| Compound | Symmetry | Theory | Result |
|---|---|---|---|
| orthorhombic LiInS2 | - | SevenNet-l3i5 (machine-learned potential) | unit-cell volume (16 atoms) 376.8 Å³ |
| Hf8Cr | I4/mmm | PET-OMat-S (machine-learned potential) | unit cell volume (Z = 2) 381.7 Å³ |